Computed values

r2SCAN run on Y2Fe3Ir in #166 finished: FM stabilisation energy against the most favourable competing order = 129 meV per magnetic atom
r2SCAN run on MnRuGa2 in #139 finished: FM stabilisation energy against the most favourable competing order = -74 meV per magnetic atom